| compound | space group | case | method | mean lattice thermal conductivity at 300 K by the Boltzmann equation in a learned potential [W/(m K)] | lattice thermal conductivity in its best direction at 300 K by the Boltzmann equation in a learned potential [W/(m K)] | mean lattice thermal conductivity with one isotope of each element at 300 K by the Boltzmann equation in a learned potential [W/(m K)] | mean width of the phonons, as a share of their frequency, at 300 K by the Boltzmann equation in a learned potential [%] | share of the lattice thermal conductivity that is tunnelling between modes at 300 K by the Boltzmann equation in a learned potential [%] | share of the heat-carrying phonons' scattering that is by four-phonon collisions at 300 K by the Boltzmann equation in a learned potential [%] | expt. |
|---|---|---|---|---|---|---|---|---|---|---|
| V₂O₅ | P2₁/m | temperature: 300 | Boltzmann equation in PET-MAD, on a structure that the potential relaxed and DFT didn't | 4.12 | 7.76 | 4.13 | 3.50 | 13.00 | 9.0 | V2O5 (Pmmn): thermal conductivity 4.4 W/(m K) (298 K) |